With r2SCAN meta-GGA, we obtain for LaCu6Ti4Ru4O24 (Pmm2) (remark: the magnetic order is undecided) a magnetic moment of 5.00 μB per formula unit.
Calculations on Mo<sub>2</sub>TaKO<sub>9</sub> (Cm, No. 8) with r2SCAN meta-GGA yield a net moment of 0.00 μB/formula unit.
Calculations on TlInTeSe (Cm) with rev-vdW-DF2 yield a total magnetic moment of 0.00 μB per formula unit.
Calculations on CaSb<sub>2</sub>H<sub>2</sub>F<sub>14</sub> (P2<sub>1</sub>/c, No. 14) with r2SCAN meta-GGA yield a magnetic moment of 0.00 μB/formula unit.
Calculations on awaruite (Ni<sub>3</sub>Fe) with DFT (PBE) yield a total magnetic moment of 4.77 μB/formula unit.
Calculations on Na<sub>4</sub>TeO<sub>5</sub> (I4, No. 79) with r2SCAN+rVV10 yield a net moment per formula unit of 0.00 μB.
With r2SCAN+rVV10, we obtain for ScSe<sub>2</sub>S (Cmcm, No. 63) a net moment of 0.00 μB/formula unit.
With r2SCAN meta-GGA, we obtain for WOBr<sub>3</sub> (P2<sub>1</sub>/c, No. 14) a total magnetic moment per formula unit of 0.00 μB.
With r2SCAN meta-GGA, we obtain for SnAg<sub>2</sub>Te<sub>2</sub>S (Cmc2<sub>1</sub>, No. 36) a magnetic moment per formula unit of 0.00 μB.
With r2SCAN meta-GGA, we obtain for V14MoAu (P4/mmm) a net moment m per formula unit of 0.00 μ_B.
With r2SCAN+U+rVV10, we obtain for RbLiCoI4 (P21/m) a magnetic moment of 0.00 μB/formula unit.
With r2SCAN meta-GGA, we obtain for PtLi<sub>2</sub>P<sub>2</sub> (P2<sub>1</sub>/c, No. 14) a magnetic moment per formula unit of 0.00 μB.